Calculated properties

## orthorhombic AlZnMg (space group Pnma)
r2SCAN results
permittivity at 633 nm (ε1): -12
permittivity at 633 nm (ε2): 34